DFT results

Crystal; Space group; Functional; Occupation n_4d per Y atom; Normalized first moment of the occupied Y 4d projected density of states about EF [eV]; Occupation n_5d per Au atom; Normalized first moment of the occupied Au 5d projected density of states about EF [eV]; Occupation n_5s per In atom; Normalized first moment of the occupied In 5s projected density of states about EF [eV]
Au4In9Y11; #65; r²SCAN; 2.1; -2.27; 9.5; -5.43; 1.2; -5.86